Calculated properties

- V3S4(0001) (P63/m), V3S4-terminated, with V3S4 beneath: r²SCAN work function 5.08 eV
- LiRaH3 (Pm-3m): r²SCAN NN Li–H separation 2.06 Å, NN Ra–H separation 2.91 Å
- Al3YC3 (P63/mmc): HSE06 with spin–orbit coupling electrical conductivity per relaxation time σ/τ of the undoped material at 300 K 2e-05 ×10¹⁸ per Ω m s, electrical conductivity per relaxation time σ/τ of the undoped material at 600 K 0.019 ×10¹⁸ per Ω m s, electrical conductivity per relaxation time σ/τ of the undoped material at 900 K 0.24 ×10¹⁸ per Ω m s
- TiMnCo4Ge2 (P4/mmm), (112) surface: r²SCAN work function 4.47 eV
- LiAuP2 (C2/m), (010) surface, 14.5 Å film: PBEsol work function 4.86 eV
- wolframite-structured MgWO4(010)/Co(0001) interface: r2SCAN+rVV10 (remark: this method failed a lab check: a work of adhesion's change between two substrates) work of separation 0.80 J/m², interfacial work of adhesion (bounded above by 2γ of the metal) 0.80 J/m², Young's contact angle 133 deg
- Sr2ZnGa (Fm-3m): r²SCAN unscreened Drude plasma energy 4.71 eV, energy of the lowest plasmon mode 7.70 eV, plasmonic quality factor −ε1/ε2 at 633 nm 0.40, fraction of incident sunlight absorbed by an opaque specimen 35 %, light transmittance τv of a 10 nm layer 31 %, mean imaginary part of the interband dielectric function from 800 to 2500 nm 23
- W3Y2O12 (P-1), compare: structure: PBEsol against the same structure relaxed again E − E_ref (PBEsol, ref: lower-energy structure in the trial report) 32 meV per atom
- FeCrV4 (C2/m): r²SCAN C44 74.4 GPa, C55 89.6 GPa, C66 68.9 GPa, C15 22.4 GPa, C25 1.5 GPa, C35 -21.8 GPa
- Fe2Ni2PdPt2 (C2/m): r²SCAN C11 284 GPa, C12 185 GPa, C13 147 GPa, C22 254 GPa, C23 186 GPa, C33 299 GPa
- Al3Pd12Ni (P4/mmm): r²SCAN largest local spin moment inside an integration sphere 0.94 Bohr magnetons
- PbHfO3/Ba0.5Pb0.5SnO3 on PbHfO3(001): a dielectric-dependent hybrid with spin–orbit coupling (remark: this method failed a lab check: barrier for electrons) CBO (second layer relative to the first layer) -1.336 eV
- Ca3S2Se (P-3m1), (10-10) in-plane biaxial strain of -3.6%: r²SCAN lowest optical phonon frequency at Γ (imaginary shown as negative) 119.7 cm-1, average lattice thermal conductivity at 300 K 13.46 W/(m K), phonon thermal conductivity perpendicular to the c-axis at 300 K 14.07 W/(m K), c-axis component of the lattice thermal conductivity tensor at 300 K 12.25 W/(m K), direction-averaged lattice contribution to the thermal conductivity at 300 K with every element isotopically pure 14.32 W/(m K)
- Pd3RuSc4 (P4/mmm): SevenNet-0 (machine-learned potential) bulk modulus K 124 GPa
- CaSr4S5(100) (I4/mmm), slab thickness = 4.2 Å: HISS surface electron affinity (EA) 1.69 eV
- Al2Ir2CoFeV2 (P-4m2): r2SCAN with spin–orbit coupling V orbital moment for magnetization along the a axis 0.003 Bohr magnetons
- Fe2NaI8 (C2/m): r2SCAN+U+rVV10 largest local spin moment inside an integration sphere 3.80 Bohr magnetons
- AgRhS2 (R3m): r²SCAN C11 146 GPa, C12 66.3 GPa, C13 74.3 GPa, C33 158 GPa, C44 17.4 GPa, C14 3.4 GPa
- In4N3As (P3m1), -2.4% strain applied along the [0001] axis: HSE06 theoretical band gap 0.00 eV
- Zn2PN3 (Cmc21), (310) surface: band alignment in G0W0 (on r2SCAN's bands) surface IP (G0W0) 7.58 eV, surface electron affinity χ at the G_0W_0 level 3.11 eV
- Ni14CoFe (Amm2): HSE06 (remark: doubtful: it includes the strain energy of another functional's geometry) heat of formation -0.12 eV per atom
- Zn4Se3S (P-43m): PET-MAD-S 1.6 (machine-learned potential) excess enthalpy over a mechanical mixture of F-43m ZnS and F-43m ZnSe 7.934 meV per atom
- Ir3Rh5 (P4/mmm): r²SCAN lattice parameter along the a axis 2.701 Å, lattice parameter c 15.32 Å, ρ 16.22 g cm⁻³, nearest-neighbor distance averaged over all atoms 2.690 Å
- SnSb2Te4 (R-3m), As dopant on a Sn site, 1 out of 4: HSE06 (remark: doubtful: it includes the strain energy of another functional's geometry) substitution energy E_sub 1.60 eV